Simulation summary

With r²SCAN+rVV10, we obtain for C16H14O4S (P-1, No. 2) a DOS effective mass m_d* of the conduction band of 12 m_e, an effective conduction band density of states (300 K) of 1e+21 cm^-3, an energy offset of the second conduction band from the first of 0.00 eV, a m_h of 7.6 m_e, a density-of-states mass m_d* for holes of 10 m_e and a N_v at 300 K of 7.9e+20 cm^-3.
With r²SCAN+rVV10, we obtain for C2H9AsN4O4S (P-1, No. 2) a DOS effective mass m_d* of the conduction band of 8.1 m_e, an effective conduction band density of states (300 K) of 5.7e+20 cm^-3, an energy offset of the second conduction band from the first of 0.17 eV, a m_h of 7.5 m_e, a density-of-states mass m_d* for holes of 6.9 m_e and a N_v at 300 K of 4.5e+20 cm^-3.
With r2SCAN meta-GGA, we obtain for Na3LiPb2O6 (C2/m, No. 12) a DOS effective mass m_d* of the conduction band of 0.35 m_e, an effective conduction band density of states (300 K) of 5.3e+18 cm^-3, an energy offset of the second conduction band from the first of 2.61 eV, a m_h of 4.0 m_e, a density-of-states mass m_d* for holes of 9.9 m_e and a N_v at 300 K of 7.8e+20 cm^-3.
Calculations on PHF2 (P212121, No. 19) with r²SCAN+rVV10 yield a DOS effective mass m_d* of the conduction band of 2.4 m_e, an effective conduction band density of states (300 K) of 9.4e+19 cm^-3, an energy offset of the second conduction band from the first of 0.00 eV, a m_h of 1.3 m_e, a density-of-states mass m_d* for holes of 4.1 m_e and a N_v at 300 K of 2.1e+20 cm^-3.
Calculations on C2H10CeCl3O3 (P-1) with r²SCAN+rVV10 yield a DOS effective mass m_d* of the conduction band of 29 m_e, an effective conduction band density of states (300 K) of 4e+21 cm^-3, a gap to the next-higher conduction band in the same spin channel of 0.00 eV, a separation between the spin-up and spin-down conduction band minima of 0.87 eV, a density-of-states mass m_d* for holes of 18 m_e and a N_v at 300 K of 2e+21 cm^-3.
Calculations on RbRuHCl6 (P-1) with r²SCAN+rVV10 yield a DOS effective mass m_d* of the conduction band of 8.7 m_e, an effective conduction band density of states (300 K) of 6.4e+20 cm^-3, a gap to the next-higher conduction band in the same spin channel of 0.15 eV, a m_h of 11 m_e, a density-of-states mass m_d* for holes of 11 m_e and a N_v at 300 K of 9.1e+20 cm^-3.
Calculations on GeO2 (C2/m) with r2SCAN meta-GGA yield a DOS effective mass m_d* of the conduction band of 0.30 m_e, an effective conduction band density of states (300 K) of 4.1e+18 cm^-3, an energy offset of the second conduction band from the first of 2.83 eV, a m_h of 2.9 m_e, a density-of-states mass m_d* for holes of 4.2 m_e and a N_v at 300 K of 2.1e+20 cm^-3.
With r²SCAN+U+rVV10, we obtain for Cs4KCr3Cl12 (I4/mmm, No. 139) a DOS effective mass m_d* of the conduction band of 0.62 m_e, an effective conduction band density of states (300 K) of 1.2e+19 cm^-3, a gap to the next-higher conduction band in the same spin channel of 0.93 eV, a separation between the spin-up and spin-down conduction band minima of 2.32 eV, a m_h of 0.47 m_e and a density-of-states mass m_d* for holes of 0.63 m_e.
Calculations on Li2TlLaO4 (I-42m, No. 121) with r2SCAN meta-GGA yield a DOS effective mass m_d* of the conduction band of 0.75 m_e, an effective conduction band density of states (300 K) of 1.6e+19 cm^-3, an energy offset of the second conduction band from the first of 2.86 eV, a m_h of 3.1 m_e, a density-of-states mass m_d* for holes of 3.1 m_e and a N_v at 300 K of 1.4e+20 cm^-3.
Calculations on Cs3La2CeSe6 (C2/m, No. 12) with r²SCAN+rVV10 yield a DOS effective mass m_d* of the conduction band of 1.3 m_e, an effective conduction band density of states (300 K) of 3.8e+19 cm^-3, a gap to the next-higher conduction band in the same spin channel of 0.05 eV, a separation between the spin-up and spin-down conduction band minima of 0.04 eV, a density-of-states mass m_d* for holes of 19 m_e and a N_v at 300 K of 2e+21 cm^-3.
With r2SCAN meta-GGA, we obtain for CsRbTiO3 (C2/c, No. 15) a DOS effective mass m_d* of the conduction band of 14 m_e, an effective conduction band density of states (300 K) of 1.3e+21 cm^-3, an energy offset of the second conduction band from the first of 0.03 eV, a m_h of 2.1 m_e, a density-of-states mass m_d* for holes of 4.8 m_e and a N_v at 300 K of 2.6e+20 cm^-3.
Calculations on Ca2MoO4 (Pbca, No. 61) with r²SCAN+U yield a DOS effective mass m_d* of the conduction band of 13 m_e, an effective conduction band density of states (300 K) of 1.2e+21 cm^-3, a gap to the next-higher conduction band in the same spin channel of 0.00 eV, a m_h of 3.5 m_e, a density-of-states mass m_d* for holes of 6.2 m_e and a N_v at 300 K of 3.8e+20 cm^-3.